HSE run on monoclinic Au2 Bi1 Ge2 Sb1 (Pm), uniaxial strain ∥ [001]: -0.5% (remark: doubtful: it relaxed to a cell whose proportions differ from the given one's by over 8%) finished: calculated VBM–CBM gap = 0.00 eV